DFT results

| Compound | Space group | Functional | Result |
|---|---|---|---|
| CoAl4 | R-3m | DFT-PBEsol | unit cell volume (hexagonal axes) 217.0 Å³; number of formula units Z 3 |
| YPd6Al | P4/mmm | DFT-r2SCAN | unit cell volume 126.9 Å³; number of formula units Z 1 |
| Co4NiAl5 | P4/mmm | MACE-MPA-0 (machine-learned potential) | unit cell volume 116.6 Å³; number of atoms in the cell 10; volume per atom 11.66 Å³ |
| HfV2O6 | C2 | PET-OMat-S (machine-learned potential) | unit cell volume (18 atoms) 364.2 Å³ |
| V8Ni7Rh | Imm2 | PET-OMat-S (machine-learned potential) | unit cell volume 391.7 Å³; number of formula units Z 2 |
| YTi3 | P63/mmc | r2SCAN+SOC | unit cell volume 166.0 Å³; number of atoms in the cell 8 |
| C54 RuAl2 | - | AM05 | unit cell volume (24 atoms) 328.2 Å³ |
| Y2OsNiSi3Ge | Pm | PET-OMat-S (machine-learned potential) | unit cell volume (Z = 1) 141.3 Å³ |